Simulation summary

compound; symmetry; method; unscreened Drude plasma frequency ħω_p [eV]; minimum unscreened plasma energy over polarizations [eV]; lowest plasmon energy ħω_pl [eV]; absorptance averaged over the solar spectrum in the opaque limit [%]; T_vis of a 10 nm film [%]; width of the energy range where the principal components of Re ε differ in sign [eV]
Hf-Ru-Ag compound Hf₃Ru₂Ag; P4/mmm; r²SCAN; 4.00; 3.12; 12.67; 46; 26; 0.00